[DFT (LDA)] PdAu4Ag (F-43m): cell volume (24 atoms) = 425.0 Å³
[r²SCAN+U] rhombohedral Mg2MnO6Te (No. 146): cell volume (hexagonal axes, 30 atoms) = 330.6 Å³
[r²SCAN+D4] monoclinic BrSe2 (No. 8): cell volume (Z = 8) = 817.7 Å³
[DFT-r2SCAN] La2YTa3O12 (C2/c): cell volume (72 atoms) = 958.3 Å³
[DFT-HSE06] RbCuHfS3 (Cmcm): cell volume (Z = 4) = 544.6 Å³
[r²SCAN+rVV10] tetragonal BiCdTl3 (No. 107): cell volume (10 atoms) = 286.3 Å³, volume per atom = 28.63 Å³
[DFT-r2SCAN] Cu2Au13 (P-1): cell volume = 252.4 Å³, number of formula units Z = 1
[DFT-r2SCAN] La2Pt (P21/c): cell volume = 376.8 Å³, number of atoms in the cell = 12
[DFT-PBEsol] orthorhombic As3Ga5P2 (No. 44): cell volume (20 atoms) = 431.8 Å³
[DFT-HSE06] orthorhombic AsCl2CsF2 (No. 63): cell volume = 848.9 Å³, number of formula units Z = 4, volume per atom = 35.37 Å³
[DFT-PBEsol] tetragonal GaNaO4Si (No. 82): cell volume = 190.4 Å³, number of atoms in the cell = 14
[DFT-r2SCAN] monoclinic CeGaOs (No. 12): cell volume (Z = 4) = 244.1 Å³, volume per atom = 20.34 Å³
[DFT-r2SCAN] tetragonal Rh3YZr2 (No. 123): cell volume = 111.5 Å³, number of atoms in the cell = 6
[r²SCAN+U] monoclinic CaMo5O8 (No. 14): cell volume = 708.4 Å³, number of formula units Z = 4
[DFT-r2SCAN] chalcopyrite CuInSe2 (I-42d): cell volume = 393.2 Å³, number of formula units Z = 4, volume per atom = 24.58 Å³
[DFT-r2SCAN] cubic CrCu3Se4 (No. 215): cell volume (Z = 1) = 175.2 Å³
[HISS] hexagonal CaGeZn (No. 194): cell volume (6 atoms) = 131.5 Å³
[DFT-PBEsol] TiNi2Al5 (I4/mmm): cell volume = 217.9 Å³, number of atoms in the cell = 16
[DFT-HSE06] rhombohedral N4Sc3Ti2 (No. 166): cell volume (hexagonal axes) = 315.1 Å³, number of formula units Z = 3, volume per atom = 11.67 Å³
[DFT-PBE] orthorhombic AuHgPb8 (No. 21): cell volume = 623.2 Å³, number of atoms in the cell = 20
[AM05] cubic InO6Sr2Ta (No. 225): cell volume = 546.7 Å³, number of atoms in the cell = 40
[rev-vdW-DF2] Mo4Se3Te5 (Pm): cell volume = 285.6 Å³, number of atoms in the cell = 12, volume per atom = 23.80 Å³
[DFT-PBEsol] Pb5S2Te3 (R-3m): cell volume (hexagonal axes, 30 atoms) = 902.6 Å³
[DFT-r2SCAN] monoclinic GaO3Sc (No. 8): cell volume (20 atoms) = 224.7 Å³
[DFT-HSE06] Cu2ZnHfS4 (I-42m): cell volume = 323.7 Å³, number of formula units Z = 2
[PET-OMat-S (machine-learned potential)] monoclinic AlAs2Ga2InN2 (No. 6): cell volume = 143.1 Å³, number of atoms in the cell = 8, volume per atom = 17.89 Å³
[vdW-DF] orthorhombic AsGe2PRu4Y2 (No. 38): cell volume = 364.8 Å³, number of formula units Z = 2, volume per atom = 18.24 Å³
[CHGNet 0.3.0 (machine-learned potential)] MAX-phase InNZr2: cell volume (8 atoms) = 143.7 Å³
[r²SCAN+U+rVV10] orthorhombic Cl6Mg2Ti (No. 58): cell volume = 390.6 Å³, number of atoms in the cell = 18
[DFT-PBE] monoclinic AuBr3Na (No. 12): cell volume (20 atoms) = 645.5 Å³
[WC] tetragonal Al5Si3Sr2 (No. 115): cell volume (10 atoms) = 208.5 Å³
[DFT-r2SCAN] La9Sc7O24 (P-1): cell volume (Z = 1) = 553.2 Å³